HSE gives LuAlTeO6 [P312] a volume of the conventional unit cell (Z = 1) of 103.8 Å³.
optB86b-vdW gives BeHfB [#187] a cell volume of 33.60 Å³ and a number of formula units Z of 1.
r²SCAN gives Ba4CuN3 [P2/c] a cell volume of 772.5 Å³, a number of formula units Z of 4 and a volume per atom of 24.14 Å³.
SevenNet-0+D3(BJ) (machine-learned potential) predicts that InTe (indium monotelluride) [#187] has a cell volume of 282.9 Å³ and a number of formula units Z of 4.
r²SCAN gives Hg₂Mg₂Sr [#139] a volume of the unit cell (10 atoms) of 263.2 Å³.
r²SCAN gives Zr4InC2S [P-6m2] a cell volume of 135.8 Å³ and a number of formula units Z of 1.
HSE gives BaLa2Y2O7 [Cmc21] a unit cell volume (Z = 4) of 791.0 Å³ and a volume per atom of 16.48 Å³.
PET-OMAD-S (machine-learned potential) gives Zr3NbN4 [I4/mmm] a unit-cell volume of 183.2 Å³ and a number of formula units Z of 2.
rev-vdW-DF2 predicts that W₂VSi₆ [#71] has a unit cell volume of 241.7 Å³, a number of formula units Z of 2 and a volume per atom of 13.43 Å³.
HISS predicts that PbSnGeCSi₈ [#1] has a unit cell volume of 242.9 Å³ and a number of atoms in the cell of 12.
GGA-PBEsol gives Zn₃NiGd₂ [#25] a unit cell volume of 113.5 Å³ and a number of formula units Z of 1.
r²SCAN predicts that CoYS₃ [#62] has a unit cell volume of 339.4 Å³ and a number of formula units Z of 4.